r²SCAN+rVV10 predicts that TiTeS in P3m1, #156 has an energy above hull of 15 meV/atom, a cohesive energy of 4.69 eV/atom, a states at Fermi level of 0.33 per eV per atom, an unenhanced Sommerfeld coefficient of 2.34 mJ/(mol K²), a density of 4.90 g/cm³ and a formation energy with spin-orbit coupling of -1.187 eV/atom.